Computed values

At the DFT (r2SCAN) level, Sr4CaO5 in I4/m shows a GH of 63.19 GPa, a Young's modulus (Voigt–Reuss–Hill average) of 155.7 GPa, an elastic stiffness c11 of 187.7 GPa, an elastic stiffness c12 of 54.60 GPa and an elastic stiffness c13 of 49.36 GPa.
According to MACE-MPA-0 (machine-learned potential), CoRh₅ in P-3m1 has a GH of 137.9 GPa, a Young's modulus (Voigt–Reuss–Hill average) of 353.3 GPa, an elastic stiffness c11 of 484.5 GPa, an elastic stiffness c12 of 183.1 GPa, an elastic stiffness c13 of 151.5 GPa and an elastic stiffness c33 of 480.3 GPa.
At the MACE-MPA-0 (machine-learned potential) level, Li₂ThSr₂S₅ in C2/m shows a GH of 24.61 GPa, a Young's modulus (Voigt–Reuss–Hill average) of 62.93 GPa, a Poisson's ratio (Voigt–Reuss–Hill average) of 0.279, a longitudinal sound velocity vl (polycrystalline) of 4.415 km/s, a transverse acoustic velocity vT in polycrystalline form of 2.446 km/s and a θD^el of 283.3 K.
At the PET-OMat-S (machine-learned potential) level, Pb₄GeS₂Se₃ in R-3m shows a GH of 26.02 GPa, a Young's modulus (Voigt–Reuss–Hill average) of 66.04 GPa, an elastic stiffness c11 of 78.97 GPa, an elastic stiffness c12 of 24.10 GPa, an elastic stiffness c13 of 38.03 GPa and an elastic stiffness c33 of 71.48 GPa.
According to PET-MAD-S 1.6 (machine-learned potential), Cu₄W in I4/mmm has a GH of 63.57 GPa, a Young's modulus (Voigt–Reuss–Hill average) of 169.4 GPa, an elastic stiffness c11 of 273.6 GPa, an elastic stiffness c12 of 103.7 GPa, an elastic stiffness c13 of 151.3 GPa and an elastic stiffness c33 of 175.8 GPa.
At the PET-MAD-S 1.6+D3(BJ) (machine-learned potential) level, ZnMg₃Cd₂S₂Se₄ in P1 shows a GH of 18.97 GPa, a Young's modulus (Voigt–Reuss–Hill average) of 51.10 GPa, a highest phonon frequency at q = 0 for the cell used in the calculation of 361.9 cm-1, a ΔE_mix vs. Imm2 CdZn₂SSe₂ and Imm2 CdMg₂SSe₂ of 4.525 meV atom⁻¹, a Poisson's ratio (Voigt–Reuss–Hill average) of 0.347 and a longitudinal sound velocity vl (polycrystalline) of 4.421 km/s.
At the PET-OMat-S (machine-learned potential) level, Al₄Ga₃LiCa₂ in P-4m2 (lattice parameters set to Ca₂CuGa₃Al₄ values) shows a GH of 35.76 GPa, a Young's modulus (Voigt–Reuss–Hill average) of 89.07 GPa, an elastic stiffness c11 of 97.68 GPa, an elastic stiffness c12 of 34.20 GPa, an elastic stiffness c13 of 35.40 GPa and an elastic stiffness c33 of 122.4 GPa.
At the PET-OMat-S+D3(BJ) (machine-learned potential) level, Ag₃Na₃SbAs in R3m shows a GH of 11.67 GPa, a Young's modulus (Voigt–Reuss–Hill average) of 31.41 GPa, a highest phonon frequency at q = 0 for the cell used in the calculation of 246.7 cm-1, a ΔE_mix vs. R-3m Na₃Ag₃Sb₂ and R-3m Na₃Ag₃As₂ of 3.992 meV atom⁻¹, a Poisson's ratio (Voigt–Reuss–Hill average) of 0.345 and a longitudinal sound velocity vl (polycrystalline) of 3.072 km/s.
At the PET-OMat-S (machine-learned potential) level, Co₂ReTi₃ in P4/mmm shows a GH of 72.25 GPa, a Young's modulus (Voigt–Reuss–Hill average) of 190.3 GPa, an elastic stiffness c11 of 285.8 GPa, an elastic stiffness c12 of 140.2 GPa, an elastic stiffness c13 of 107.2 GPa and an elastic stiffness c33 of 280.1 GPa.
At the SevenNet-l3i5 (machine-learned potential) level, AuCuPt₂Mn₄ in C222 shows a GH of 28.93 GPa, a Young's modulus (Voigt–Reuss–Hill average) of 78.64 GPa, a Poisson's ratio (Voigt–Reuss–Hill average) of 0.359, a longitudinal sound velocity vl (polycrystalline) of 3.248 km/s, a transverse acoustic velocity vT in polycrystalline form of 1.523 km/s and a θD^el of 209.4 K.
At the SG4 level, Sn₄PtIr in P4/mmm shows a GH of 40.34 GPa, a Young's modulus (Voigt–Reuss–Hill average) of 109.2 GPa, an elastic stiffness c11 of 170.5 GPa, an elastic stiffness c12 of 98.51 GPa, an elastic stiffness c13 of 100.8 GPa and an elastic stiffness c33 of 172.7 GPa.
At the PET-OMat-S (machine-learned potential) level, PbGeSi₄ in Cm shows a GH of 39.30 GPa, a Young's modulus (Voigt–Reuss–Hill average) of 98.08 GPa, a Poisson's ratio (Voigt–Reuss–Hill average) of 0.248, a longitudinal sound velocity vl (polycrystalline) of 5.066 km/s, a transverse acoustic velocity vT in polycrystalline form of 2.933 km/s and a θD^el of 337.1 K.
According to DFT-PBEsol, RbNa2ReO4 in I-4 has a GH of 18.14 GPa, a Young's modulus (Voigt–Reuss–Hill average) of 47.31 GPa, an elastic stiffness c11 of 86.82 GPa, an elastic stiffness c12 of 25.12 GPa, an elastic stiffness c13 of 32.63 GPa and an elastic stiffness c33 of 37.75 GPa.
According to EAM (force field), Cu₂Pt₃W in P4/mmm (remark: doubtful: it relaxed to a cell whose proportions differ from the given one's by over 8%) has a GH of 50.97 GPa, a Young's modulus (Voigt–Reuss–Hill average) of 140.5 GPa, an elastic stiffness c11 of 298.5 GPa, an elastic stiffness c12 of 111.4 GPa, an elastic stiffness c13 of 172.4 GPa and an elastic stiffness c33 of 220.1 GPa.
According to PET-OMAD-S (machine-learned potential), Sn₂Ge₅S₇ in R-3m has a GH of 33.17 GPa, a Young's modulus (Voigt–Reuss–Hill average) of 85.49 GPa, an elastic stiffness c11 of 108.1 GPa, an elastic stiffness c12 of 32.95 GPa, an elastic stiffness c13 of 57.53 GPa and an elastic stiffness c33 of 96.65 GPa.
At the PET-OMat-S (machine-learned potential) level, Ag₃IrSr₄ in R-3m shows a GH of 16.85 GPa, a Young's modulus (Voigt–Reuss–Hill average) of 43.69 GPa, an elastic stiffness c11 of 57.75 GPa, an elastic stiffness c12 of 26.92 GPa, an elastic stiffness c13 of 21.65 GPa and an elastic stiffness c33 of 66.30 GPa.
According to MACE-MPA-0 (machine-learned potential), Cu₂NiCoNbTi in P-3m1 (2/2 superlattice) has a GH of 46.50 GPa, a Young's modulus (Voigt–Reuss–Hill average) of 127.4 GPa, an elastic stiffness c11 of 267.3 GPa, an elastic stiffness c12 of 138.0 GPa, an elastic stiffness c13 of 92.74 GPa and an elastic stiffness c33 of 285.7 GPa.
According to DFT-PBEsol, Ga3AlPSb3 in Pmm2 has a GH of 33.62 GPa, a Young's modulus (Voigt–Reuss–Hill average) of 84.61 GPa, a Poisson's ratio (Voigt–Reuss–Hill average) of 0.259, a HV (empirical estimate) of 5.076 GPa, a longitudinal sound velocity vl (polycrystalline) of 4.550 km/s and a transverse acoustic velocity vT in polycrystalline form of 2.597 km/s.
At the SevenNet-l3i5 (machine-learned potential) level, YPt2Al in R-3m shows a GH of 32.21 GPa, a Young's modulus (Voigt–Reuss–Hill average) of 88.29 GPa, an elastic stiffness c11 of 195.9 GPa, an elastic stiffness c12 of 117.0 GPa, an elastic stiffness c13 of 96.99 GPa and an elastic stiffness c33 of 104.0 GPa.
According to PET-MAD-S 1.6+D3(BJ) (machine-learned potential), LiGaS2 in P-4m2 has a GH of 24.33 GPa, a Young's modulus (Voigt–Reuss–Hill average) of 63.08 GPa, an elastic stiffness c11 of 114.2 GPa, an elastic stiffness c12 of 13.47 GPa, an elastic stiffness c13 of 35.12 GPa and an elastic stiffness c33 of 71.83 GPa.
According to PET-MAD-S 1.6 (machine-learned potential), BaHOAt in C2/m has a GH of 5.70 GPa, a Young's modulus (Voigt–Reuss–Hill average) of 15.11 GPa, a highest phonon frequency at q = 0 for the cell used in the calculation of 3718 cm-1, a Poisson's ratio (Voigt–Reuss–Hill average) of 0.326, a longitudinal sound velocity vl (polycrystalline) of 2.078 km/s and a transverse acoustic velocity vT in polycrystalline form of 1.055 km/s.
At the EAM (force field) level, Co₈TaW₂Ti in P3m1 shows a GH of 67.52 GPa, a Young's modulus (Voigt–Reuss–Hill average) of 181.9 GPa, an elastic stiffness c11 of 304.0 GPa, an elastic stiffness c12 of 151.0 GPa, an elastic stiffness c13 of 141.8 GPa and an elastic stiffness c33 of 306.8 GPa.
According to MACE-MPA-0 (machine-learned potential), Ta2Zr2Ru in I4/mmm has a GH of 44.09 GPa, a Young's modulus (Voigt–Reuss–Hill average) of 118.0 GPa, an elastic stiffness c11 of 228.3 GPa, an elastic stiffness c12 of 91.04 GPa, an elastic stiffness c13 of 100.7 GPa and an elastic stiffness c33 of 119.2 GPa.
At the PET-OMat-S+D3(BJ) (machine-learned potential) level, ordered CdS₀.₈Te₀.₂ in I-4 shows a GH of 15.11 GPa, a Young's modulus (Voigt–Reuss–Hill average) of 41.43 GPa, an elastic stiffness c11 of 70.10 GPa, an elastic stiffness c12 of 42.64 GPa, an elastic stiffness c13 of 47.97 GPa and an elastic stiffness c33 of 65.28 GPa.
At the PET-OMat-S (machine-learned potential) level, NaAsSe₂ in R-3m shows a GH of 23.54 GPa, a Young's modulus (Voigt–Reuss–Hill average) of 58.94 GPa, an elastic stiffness c11 of 83.42 GPa, an elastic stiffness c12 of 23.31 GPa, an elastic stiffness c13 of 22.78 GPa and an elastic stiffness c33 of 57.18 GPa.
At the MACE-MPA-0 (machine-learned potential) level, Cu₂MgSiSSe₃ in Cm shows a GH of 21.70 GPa, a Young's modulus (Voigt–Reuss–Hill average) of 58.31 GPa, a Poisson's ratio (Voigt–Reuss–Hill average) of 0.343, a longitudinal sound velocity vl (polycrystalline) of 4.602 km/s, a transverse acoustic velocity vT in polycrystalline form of 2.248 km/s and a θD^el of 269.6 K.
According to rVV10, C₅H₈BrIN₂OSe in P-1 has a GH of 5.61 GPa, a Young's modulus (Voigt–Reuss–Hill average) of 14.92 GPa and a Poisson's ratio (Voigt–Reuss–Hill average) of 0.330.
At the MACE-MPA-0 (machine-learned potential) level, CrMn₂GeS₆ in R3 shows a GH of 33.44 GPa, a Young's modulus (Voigt–Reuss–Hill average) of 84.78 GPa, an elastic stiffness c11 of 110.9 GPa, an elastic stiffness c12 of 43.17 GPa, an elastic stiffness c13 of 38.99 GPa and an elastic stiffness c33 of 87.60 GPa.
According to MACE-MPA-0+D3(BJ) (machine-learned potential), Sc₃Na₂KSe₆ in Cm has a GH of 24.62 GPa, a Young's modulus (Voigt–Reuss–Hill average) of 62.43 GPa, a highest phonon frequency at q = 0 for the cell used in the calculation of 282.9 cm-1, a ΔE_mix vs. R3m KScSe₂ and R3m NaScSe₂ of 13.98 meV atom⁻¹, a Poisson's ratio (Voigt–Reuss–Hill average) of 0.268 and a longitudinal sound velocity vl (polycrystalline) of 4.390 km/s.
According to PET-OMat-S (machine-learned potential), TaZrCo₄Si₄ in Cmmm has a GH of 92.20 GPa, a Young's modulus (Voigt–Reuss–Hill average) of 237.8 GPa, a highest phonon frequency at q = 0 for the cell used in the calculation of 513.1 cm-1, a ΔE_mix vs. I4/mmm Co₂ZrSi₂ and I4/mmm Co₂TaSi₂ of 0.989 meV atom⁻¹, a Poisson's ratio (Voigt–Reuss–Hill average) of 0.290 and a longitudinal sound velocity vl (polycrystalline) of 6.304 km/s.
At the PET-OMat-S (machine-learned potential) level, EuAuZn2Ge in I4mm shows a GH of 25.58 GPa, a Young's modulus (Voigt–Reuss–Hill average) of 67.90 GPa, an elastic stiffness c11 of 96.40 GPa, an elastic stiffness c12 of 33.18 GPa, an elastic stiffness c13 of 59.99 GPa and an elastic stiffness c33 of 103.1 GPa.
At the DFT (LDA) level, In4Ga2P3As3 in P3m1 shows a GH of 33.78 GPa, a Young's modulus (Voigt–Reuss–Hill average) of 86.87 GPa, an elastic stiffness c11 of 117.3 GPa, an elastic stiffness c12 of 45.58 GPa, an elastic stiffness c13 of 37.92 GPa and an elastic stiffness c33 of 131.8 GPa.